Formula & Symmetry & Method & Theoretical smallest vertical gap relative to the band gap E_g, both from DD-RSH-CAM [eV] \\
\hline
CALYO (CaYAlO4) & No. 107 & DD-RSH-CAM with spin-orbit coupling & 0.59 \\
Mg4Te3S & No. 115 & DD-RSH-CAM with spin-orbit coupling & 0.00 \\
SrCdZn2S4 & No. 121 & DD-RSH-CAM with spin-orbit coupling & 0.00 \\
chalcopyrite lithium gallium telluride & - & DD-RSH-CAM with spin-orbit coupling & 0.11 \\
P4Se5 & No. 4 & DD-RSH-CAM with spin-orbit coupling & 0.06 \\
Ge5Si3S16 & No. 1 & DD-RSH-CAM with spin-orbit coupling & 0.00 \\
zinc-blende CdTe & F-43m & DD-RSH-CAM with spin-orbit coupling & 0.00 \\